crystal & symmetry & case & method & remark & result & experiment \\
\hline
Sr2Pd3AuAl4 & P-4m2 & - & r2SCAN meta-GGA & - & D(E_F) with spin-orbit interaction 0.51 per eV per atom & - \\
K2CuNpO6 & I4/m & temperature: 300 & Boltzmann equation in r2SCAN+U & - & average frequency-normalised phonon broadening at 300 K at the r2SCAN+U level 8.9 % & - \\
Ni2Zn3In & P6/mmm & - & r2SCAN meta-GGA & - & abs(C_Q) for Zn 25.7 MHz; maximum zinc nuclear quadrupole resonance (NQR) frequency 7.68 MHz; electric field gradient V_zz at In 15.6 ×10²¹ V/m²; electric field gradient asymmetry η at the indium nucleus 0.00; abs(C_Q) for In 291 MHz; maximum indium nuclear quadrupole resonance (NQR) frequency 48.5 MHz & - \\
V4WMn3 & P4/mmm & - & r2SCAN with spin–orbit coupling & - & magnetocrystalline anisotropy K -1.45 MJ/m³; magnetocrystalline energy -0.14 meV per magnetic atom & - \\
BaIn2(P2O7)2 & C2/c & electrons & r2SCAN with spin–orbit coupling & - & 600 K Seebeck coefficient when doped to 1e+18 carriers per cubic centimeter -497 μV/K; 600 K Seebeck coefficient when doped to 1e+19 carriers per cubic centimeter -301 μV/K; 600 K Seebeck coefficient when doped to 1e+20 carriers per cubic centimeter -127 μV/K & - \\
C18H12Br2 & P21/c & - & r2SCAN+rVV10 & - & B/G ratio 2.61; longitudinal acoustic velocity 3.23 km/s; transverse speed of sound 1.63 km/s; Debye sound velocity v_D 1.82 km/s; θ_Debye 247 K; minimum lattice thermal conductivity κ_min 0.75 W m⁻¹ K⁻¹ & - \\
ScTi2Al3 & Imma & - & r2SCAN meta-GGA & - & mean atomic volume 17.2 Å³/atom & - \\
V3In & Cmcm & with the lattice vectors of V3Al & r2SCAN meta-GGA & - & θ_D from the mean sound velocity 449.7 K & - \\
Ti2PdAu3 & P4mm & - & HSE06 hybrid DFT & - & incompressibility 178 GPa & - \\
half-Heusler MnNiSb & F-43m & - & r2SCAN meta-GGA & - & largest site-resolved magnetic moment 3.88 μ_B; μ_0M_s 0.93 T; abs((N_↑ − N_↓)/(N_↑ + N_↓)) at E_F 56 %; energetic preference for ferromagnetism over the lowest-lying alternative ordering 162 meV per magnetic atom & ordered moment = 3.85 μB (half-Heusler, for Mn, spin moment only, XMCD sum rules), saturation magnetisation = 0.842 T (C1_b half-Heusler) \\
Ti3SiN & Cmcm & - & r2SCAN meta-GGA & - & modulus of rigidity (G) 120 GPa; elastic modulus 296 GPa; Poisson's ratio (μ) 0.24; D_calc 4.74 g/cc; bulk modulus (K) 187 GPa; elastic anisotropy (universal index) 0.54 & - \\
YScPdCu & F-43m & - & r2SCAN meta-GGA & - & elastic constant C11 138 GPa; elastic constant C12 73.0 GPa; elastic constant C44 24.5 GPa & - \\
Li2SnGeSe4 & Cm & on the lattice of Li2SnGeS4 & HSE06 hybrid DFT & - & electron effective mass m* 0.26 m₀ & - \\
chalcopyrite lithium indium ditelluride & - & - & r2SCAN+rVV10 with the gap of HSE06, with independent particles & - & Im(ñ) of the film at 248 nm 1.51; film RI at 248 nm 2.62 & - \\
TiNBr/GeS heterobilayer & - & - & r2SCAN+rVV10 with HSE06 band edges & unreliable, as it has next to no gap; this method failed a lab check: barrier for holes & VBO (GeS − TiNBr) 1.11 eV & - \\
YSb on a BP(001) substrate & - & - & r2SCAN with HSE06 band edges & this method failed a lab check: a barrier's change between two contacts on one III–V crystal; this method failed a lab check: a barrier's change between two nitrides or other such compounds on Si or Ge & n-SBH 1.16 eV; p-SBH 0.79 eV & - \\
germanium-antimony-tellurium glass (13 at.% Ge, 9 at.% Sb and 78 at.% Te) & - & - & r2SCAN+rVV10 & a learned potential made the glass & material density 5.61 g/cc & - \\
Na2NiPd2O6 & C2/m & - & r2SCAN+U & - & magnetization M 0.00 Bohr magnetons per atom & - \\
Y3Si2O8Cl (010) & Pnma & terminated by half a plane of YCl over O & r2SCAN meta-GGA & - & empty surface state depth below E_C 0.47 eV; scalar surface stress ½ Tr f (positive if tensile) 0.6 N/m & - \\
AgGa3As2Se2 & P-4m2 & - & r2SCAN meta-GGA & - & effective mass of holes in the a–b plane 0.60 m₀; hole effective mass along the c axis 0.88 m₀ & - \\
ZrIr3 on Ga2AsSb(001) & - & - & r2SCAN meta-GGA & - & specific interfacial energy 0.52 J m-2 & - \\
Ag2SnSiTe4 & Fmm2 & T/K = 300 & r2SCAN+rVV10 & - & κ_L 0.53 W m⁻¹ K⁻¹; monoisotopic lattice thermal conductivity 0.53 W m⁻¹ K⁻¹; lattice thermal conductivity at a crystallite size of 100 nm 0.46 W m⁻¹ K⁻¹; phonon thermal diffusivity D_ph 0.41 mm²/s; C_V 1.28 MJ/(m³ K); heat-capacity-weighted relative anharmonic linewidth (% of phonon frequency) 6.4 & - \\
C7H6Cl2OS & P212121 & - & r2SCAN+rVV10 & - & electric field gradient V_zz at O 15.9 ×10²¹ V/m²; electric field gradient asymmetry η at the oxygen nucleus 0.30; abs(C_Q) for O 9.82 MHz; maximum oxygen nuclear quadrupole resonance (NQR) frequency 2.89 MHz; electric field gradient V_zz at S -18.8 ×10²¹ V/m²; electric field gradient asymmetry η at the sulfur nucleus 0.20 & - \\
Ba5Sb3 (0001) & P63/mcm & terminated by half a plane of Ba over Ba3Sb3 & r2SCAN+rVV10 & - & scalar surface stress ½ Tr f (positive if tensile) 0.0 N/m & - \\
Sr2(OH)2ICl & P3m1 & - & r2SCAN meta-GGA & - & number of electrons in occupied 2p states per O atom 5.2; occupied O 2p band centre relative to the VBM -2.93 eV; number of electrons in occupied 1s states per H atom 0.3; occupied H 1s band centre relative to the VBM -5.60 eV; number of electrons in occupied 5p states per I atom 5.7; occupied I 5p band centre relative to the VBM -1.32 eV & - \\
Au3Ag & Pmm2 & at 3 GPa & DFT (PBEsol) & - & mean atomic volume 16.6 Å³/atom & - \\
La2AgAl7 & P4mm & - & r2SCAN meta-GGA & - & number of electrons in occupied 5d states per La atom 2.3; mean energy of the filled lanthanum 5d states measured from the Fermi level -2.43 eV; number of electrons in occupied 4f states per La atom 0.2; mean energy of the filled lanthanum 4f states measured from the Fermi level -1.60 eV; number of electrons in occupied 4d states per Ag atom 9.7; mean energy of the filled silver 4d states measured from the Fermi level -6.05 eV & - \\
K3B5O8(OH)2 & Fdd2 & - & r2SCANh & - & static dielectric constant κ 5.9 & - \\
Zn2In2S5 & R3m & - & optB86b-vdW & - & D_calc 4.34 g/cc; energy relative to the most stable decomposition products 72 meV per atom & - \\
Sc2Rh5P2 & P4/mmm & P_Rh⁰ (14-fold site), 36-atom supercell, elemental reference states & r2SCAN meta-GGA & - & E_f -0.25 eV & - \\
SrMnPuO6 & P-31c & - & r2SCAN+U & - & formation energy per atom -2.54 eV/atom & - \\
LaGdH2Cl4 & P-6m2 & - & r2SCAN+rVV10 & - & average spin moment m_s per Gd site including the moments it induces 7 μ_B & - \\